First-principles data

| Crystal | Space group | Functional | Remark | Result |
|---|---|---|---|---|
| Li$_{2}$HfTeO$_{6}$ | R3 | r2SCAN+rVV10 | - | cell volume V (hexagonal axes, Z = 3) 335.7 Å³ |
| Hf$_{2}$ZrCrN$_{2}$ | Amm2 | HSE | doubtful | cell volume (12 atoms) 174.4 Å³; volume per atom 14.53 Å³ |
| Cd$_{3}$Fe$_{9}$O$_{16}$ | Cc | r2SCAN+U | - | cell volume V (Z = 4) 1304 Å³; volume per atom 11.64 Å³ |
| Ti$_{5}$Rh$_{4}$Al | P4/mmm | HSE | - | volume of the conventional unit cell (Z = 1) 148.4 Å³ |
| Ni$_{3}$Pt$_{2}$Cm$_{4}$Hf$_{5}$Ge$_{4}$As$_{2}$F$_{10}$ | R3m | HSE | - | volume of the conventional unit cell (hexagonal axes, 90 atoms) 1440 Å³; volume per atom 16.00 Å³ |
| CdHgZn$_{5}$Te$_{7}$ | R3m | r2SCAN+D4 | - | unit cell volume (hexagonal axes) 1262 Å³; number of atoms in the cell 42; volume per atom 30.04 Å³ |
| YIr$_{4}$B$_{4}$ | P4$_{2}$/nmc | GGA-PBE | - | volume of the conventional unit cell (Z = 2) 217.4 Å³; volume per atom 12.08 Å³ |
| Cu2HgSiTeS3 | Cm | r²SCAN | - | volume of the conventional unit cell (16 atoms) 340.3 Å³ |
| HfZrS$_{4}$ | P2/m | SevenNet-0+D3(BJ) (machine-learned potential) | - | volume of the conventional unit cell 259.7 Å³; number of formula units Z 2 |
| CdZnSn$_{2}$O$_{6}$ | R3 | GGA-PBEsol | - | unit cell volume (hexagonal axes) 366.1 Å³; number of formula units Z 3; volume per atom 12.20 Å³ |
| NiVBi2O8 | Imm2 | PBE+U | - | unit cell volume (24 atoms) 302.2 Å³; volume per atom 12.59 Å³ |
| Ga$_{2}$AlP$_{3}$ | Cm | CHGNet 0.3.0 (machine-learned potential) | - | unit-cell volume (24 atoms) 500.1 Å³ |
| TiMn2 | P63/mmc | revPBE | - | unit cell volume 154.4 Å³; number of formula units Z 4 |
| NaInW2O8 | I-4 | GGA-PBE | - | volume of the unit cell (Z = 2) 299.1 Å³; volume per atom 12.46 Å³ |
| Zr$_{3}$O | R$\bar{3}$c | r²SCAN | - | cell volume V (hexagonal axes, 24 atoms) 431.8 Å³; volume per atom 17.99 Å³ |
| Ta$_{6}$Bi$_{2}$P | P$\bar{6}$2m | GGA-PBEsol | - | volume of the unit cell 165.6 Å³; number of atoms in the cell 9; volume per atom 18.40 Å³ |
| CaAl3 | Pm-3m | r²SCAN | - | unit cell volume (Z = 1) 78.24 Å³ |
| HfTi$_{3}$Si$_{2}$C$_{6}$ | P3m1 | r2SCAN-L | - | volume of the unit cell 151.6 Å³; number of formula units Z 1 |
| Zn2AlO2N | Imm2 | HSE | - | conventional cell volume 136.2 Å³; number of atoms in the cell 12 |
| ScHfIrCu | F-43m | r²SCAN | - | volume of the conventional unit cell (Z = 4) 271.0 Å³ |
| Y$_{3}$RhAgPdGa$_{3}$ | P$\bar{6}$ | GGA-PBEsol | - | volume of the unit cell (Z = 1) 173.7 Å³; volume per atom 19.30 Å³ |
| InGaS2 | R3m | SevenNet-l3i5+D3(BJ) (machine-learned potential) | - | unit cell volume (hexagonal axes, 12 atoms) 288.0 Å³ |
| Mn3Fe4Co | Pmm2 | MACE-MPA-0 (machine-learned potential) | - | volume of the conventional unit cell (Z = 1) 85.45 Å³ |
| CsNbI$_{4}$Cl$_{2}$ | I$\bar{4}$m2 | HSEsol | - | cell volume V (Z = 2) 689.9 Å³ |
| PZT 50/50 (Pb$_{2}$ZrTiO$_{6}$) | P4mm | AM05 | - | cell volume (10 atoms) 136.7 Å³; volume per atom 13.67 Å³ |
| SrMgTiO$_{4}$ | I$\bar{4}$ | r2SCANh | - | volume of the conventional unit cell (14 atoms) 209.7 Å³; volume per atom 14.98 Å³ |
| Tl$_{2}$MnO$_{2}$F | C2/m | PBE+U | - | unit cell volume (24 atoms) 397.7 Å³ |
| K$_{2}$TlAsCl$_{6}$ | R3 | r2SCAN+rVV10 | - | cell volume (hexagonal axes, 30 atoms) 912.0 Å³ |
| AsSF | P2$_{1}$ | LDA | - | unit cell volume (6 atoms) 98.61 Å³ |
| potassium pyrosulfate (K$_{2}$S$_{2}$O$_{7}$) | P1 | GGA-PBE | - | unit-cell volume 194.9 Å³; number of atoms in the cell 11 |
| ordered GeSe$_{0.5}$Te$_{0.5}$ | R$\bar{3}$m | GGA-PBEsol | - | unit cell volume (hexagonal axes) 282.6 Å³; number of atoms in the cell 12; volume per atom 23.55 Å³ |
| Hf$_{2}$Ti$_{2}$CN$_{3}$ | Pmm2 | MACE-MPA-0 (machine-learned potential) | - | unit-cell volume 86.54 Å³; number of atoms in the cell 8 |